Computed values

At the LDA level, the Li2PbGeS3Se(010) surface (Cm) (13.8 Å thin film) shows a computed smallest direct gap of 2.002 eV.